r2SCAN gives Pd₁₂GaSb₃ in P4/mmm a bulk resistivity times mean free path along the axis where the product is largest of 30.1 ×10⁻¹⁶ Ω m².